DFT results

Crystal & Symmetry & Method & Result \\
\hline
titanium beryllium antimonide Ti$_{6}$BeSb$_{2}$ & P$\bar{6}$2m & r2SCAN & E_above_hull 0.0 meV/atom; E$_{coh}$ per atom 4.56 eV per atom; density of states at the Fermi level 0.59 per eV per atom; bare linear specific-heat coefficient γ$_{b}$ 12.42 mJ/(mol K²); mass per unit volume 5.77 g/cm^3; formation enthalpy with spin-orbit coupling -0.453 eV per atom \\
WMn$_{2}$Ni$_{9}$ intermetallic & P4/mmm & r2SCAN & E_above_hull 18 meV/atom; E$_{coh}$ per atom 4.83 eV per atom; density of states at the Fermi level 0.55 per eV per atom; bare linear specific-heat coefficient γ$_{b}$ 15.5 mJ/(mol K²); mass per unit volume 10 g/cm^3; formation enthalpy with spin-orbit coupling -0.138 eV per atom \\
niobium arsenide Nb$_{7}$As$_{4}$ & C2/m & r2SCAN & E_above_hull 8 meV/atom; E$_{coh}$ per atom 5.80 eV per atom; density of states at the Fermi level 0.54 per eV per atom; bare linear specific-heat coefficient γ$_{b}$ 14.0 mJ/(mol K²); mass per unit volume 8.41 g/cm^3 \\
scandium copper silicide Sc$_{3}$Cu$_{4}$Si$_{2}$ & P$\bar{6}$2m & r2SCAN & E_above_hull 3 meV/atom; E$_{coh}$ per atom 4.65 eV per atom; density of states at the Fermi level 0.48 per eV per atom; bare linear specific-heat coefficient γ$_{b}$ 10.17 mJ/(mol K²); mass per unit volume 5.33 g/cm^3 \\
SrCu$_{2}$Al$_{9}$ intermetallic & I4$_{1}$/amd & r2SCAN & E_above_hull 58 meV/atom; E$_{coh}$ per atom 3.65 eV per atom; density of states at the Fermi level 0.36 per eV per atom; bare linear specific-heat coefficient γ$_{b}$ 10.2 mJ/(mol K²); mass per unit volume 3.70 g/cm^3 \\
MgRuPtSn intermetallic & Pmmm & r2SCAN & E_above_hull 86 meV/atom; E$_{coh}$ per atom 4.70 eV per atom; density of states at the Fermi level 0.31 per eV per atom; bare linear specific-heat coefficient γ$_{b}$ 2.96 mJ/(mol K²); mass per unit volume 11.38 g/cm^3; formation enthalpy with spin-orbit coupling -0.441 eV per atom \\
MgInBi intermetallic & F$\bar{4}$3m & r2SCAN+rVV10 & E_above_hull 96 meV/atom; E$_{coh}$ per atom 2.42 eV per atom; density of states at the Fermi level 0.017 per eV per atom; bare linear specific-heat coefficient γ$_{b}$ 0.12 mJ/(mol K²); mass per unit volume 6.68 g/cm^3; formation enthalpy with spin-orbit coupling -0.071 eV per atom \\
strontium platinum silicide SrPtSi$_{2}$ & R$\bar{3}$m & r2SCAN & E_above_hull 58 meV/atom; E$_{coh}$ per atom 4.99 eV per atom; density of states at the Fermi level 0.27 per eV per atom; bare linear specific-heat coefficient γ$_{b}$ 2.52 mJ/(mol K²); mass per unit volume 6.80 g/cm^3; formation enthalpy with spin-orbit coupling -0.778 eV per atom \\
PrFeGe3 & I4mm & r2SCAN & E_above_hull 56 meV/atom; density of states at the Fermi level 0.30 per eV per atom; bare linear specific-heat coefficient γ$_{b}$ 3.55 mJ/(mol K²); mass per unit volume 7.29 g/cm^3; net non-4f magnetic moment 1.06 μB per formula unit \\
Y$_{6}$Rh$_{2}$In intermetallic & Immm & r2SCAN & E_above_hull 6 meV/atom; E$_{coh}$ per atom 4.85 eV per atom; density of states at the Fermi level 0.72 per eV per atom; bare linear specific-heat coefficient γ$_{b}$ 15.39 mJ/(mol K²); mass per unit volume 5.99 g/cm^3 \\
Mg$_{6}$AgZn$_{2}$ intermetallic & P$\bar{3}$m1 & r2SCAN & E_above_hull 66 meV/atom; E$_{coh}$ per atom 1.84 eV per atom; density of states at the Fermi level 0.28 per eV per atom; bare linear specific-heat coefficient γ$_{b}$ 6.03 mJ/(mol K²); mass per unit volume 3.72 g/cm^3 \\
scandium cobalt ruthenium silicide ScCoRuSi$_{2}$ & I$\bar{4}$m2 & r2SCAN & E_above_hull 26 meV/atom; E$_{coh}$ per atom 5.65 eV per atom; density of states at the Fermi level 0.37 per eV per atom; bare linear specific-heat coefficient γ$_{b}$ 4.40 mJ/(mol K²); mass per unit volume 5.94 g/cm^3 \\
ordered ScSe$_{0.8}$S$_{0.2}$ & Immm & r2SCAN & E_above_hull 50 meV/atom; E$_{coh}$ per atom 5.18 eV per atom; density of states at the Fermi level 0.60 per eV per atom; bare linear specific-heat coefficient γ$_{b}$ 2.82 mJ/(mol K²); mass per unit volume 4.80 g/cm^3 \\
Ni$_{3}$RhGa$_{4}$ intermetallic & R3 & r2SCAN & E_above_hull 37 meV/atom; E$_{coh}$ per atom 4.29 eV per atom; density of states at the Fermi level 0.57 per eV per atom; bare linear specific-heat coefficient γ$_{b}$ 10.80 mJ/(mol K²); mass per unit volume 9.07 g/cm^3 \\
ScPd8Te2 & Immm & r2SCAN & E_above_hull 47 meV/atom; E$_{coh}$ per atom 4.23 eV per atom; density of states at the Fermi level 0.59 per eV per atom; bare linear specific-heat coefficient γ$_{b}$ 15.3 mJ/(mol K²); mass per unit volume 10.08 g/cm^3; formation enthalpy with spin-orbit coupling -0.460 eV per atom \\
ordered BaSb$_{0.5}$As$_{0.5}$ & Cmcm & r2SCAN+rVV10 & E_above_hull 65 meV/atom; E$_{coh}$ per atom 3.78 eV per atom; density of states at the Fermi level 0.05 per eV per atom; bare linear specific-heat coefficient γ$_{b}$ 0.22 mJ/(mol K²); mass per unit volume 5.40 g/cm^3; formation enthalpy with spin-orbit coupling -1.208 eV per atom \\